Q: What does PBEsol+DMFT give for Mo1 N2 Ti1 (space group P6̄)?
A: The electronic specific-heat coefficient γ is 2.076 mJ/(mol K²).

Q: What does PBEsol+DMFT give for Na1 O3 Ru1 (space group P2₁/m)?
A: The electronic specific-heat coefficient γ is 17.465 mJ/(mol K²).

Task: estimate the PBEsol+DMFT result for Pt3 S3 Se5 V1 (space group P3m1).
Answer: electronic specific-heat coefficient γ 38.38 mJ/(mol K²)

Task: estimate the PBEsol+DMFT result for ordered Mo₀.₅W₀.₅Ge₂ (space group Cmmm).
Answer: electronic specific-heat coefficient γ 1.542 mJ/(mol K²)

Q: What does PBEsol+DMFT give for In3 Ti4 W1 (space group P4/mmm)?
A: The electronic specific-heat coefficient γ is 24.912 mJ/(mol K²).

Task: estimate the PBEsol+DMFT result for Li6 Ni1 (space group C2/m).
Answer: electronic specific-heat coefficient γ 7.441 mJ/(mol K²)

Task: estimate the PBEsol+DMFT result for CdV2O4 (space group Cmcm) (remark: not the ground state).
Answer: electronic specific-heat coefficient γ 39.431 mJ/(mol K²)

Q: What does PBEsol+DMFT give for Co1 In2 Zr6 (space group P6̄2m)?
A: The electronic specific-heat coefficient γ is 34.578 mJ/(mol K²).